First-principles data

SrCuO<sub>2</sub> [Cmcm] / a learned potential, on slabs that it relaxed and DFT didn't / mean surface energy γ of the equilibrium morphology (slabs relaxed by ML force field, not by DFT) 0.89 J m-2 / surface area share of the dominant form in the equilibrium morphology (slabs relaxed by ML potential, not DFT) 50 % / flatness of the Wulff polyhedron based on surface slabs relaxed only with a machine-learned force field 1 / equilibrium crystal shape (ECS) elongation from MLFF-relaxed slabs without DFT relaxation 1.11 / equilibrium morphology sphericity (slabs optimised by ML potential, not by DFT) 0.87
double perovskite LiBa<sub>2</sub>ReO<sub>6</sub> / a learned potential, on slabs that it relaxed and DFT didn't / mean surface energy γ of the equilibrium morphology (slabs relaxed by ML force field, not by DFT) 0.81 J m-2 / surface area share of the dominant form in the equilibrium morphology (slabs relaxed by ML potential, not DFT) 50 % / flatness of the Wulff polyhedron based on surface slabs relaxed only with a machine-learned force field 1 / equilibrium crystal shape (ECS) elongation from MLFF-relaxed slabs without DFT relaxation 1 / equilibrium morphology sphericity (slabs optimised by ML potential, not by DFT) 0.92